Computed values

According to r2SCAN+rVV10, MnCr2Se6 [C2/m, monoclinic] (at 600 K) has a median group velocity of heat-carrying phonons along the direction of highest thermal conductivity of 1.8 km s⁻¹ and a median τ_ph (heat carriers, highest-κ direction) of 8.2 ps.